Simulation summary

## B2 ZnAu [Pm-3m], under 20 GPa
DFT-PBEsol results
ρ(300 K): 5 μΩ-cm
experiment: ZnAu (Pm-3m) at ambient pressure: resistivity 7.9 μΩ cm (298 K)

## BiBa2TlS4 [C2/m]
r2SCAN+rVV10 results
ρ: 5.57 g/cm³
energy above the convex hull of competing phases: -1 meV atom⁻¹
E_coh: 4.19 eV per atom